Q: What does DFT-r2SCAN give for Fe3O4 (Pmma, no. 51)?
A: The net moment is 4.07 μB/formula unit.

Task: estimate the DFT-r2SCAN result for Tl2Pr (Cmmm, no. 65) (remark: 4f moments left out).
Answer: magnetic moment 0.00 μB/formula unit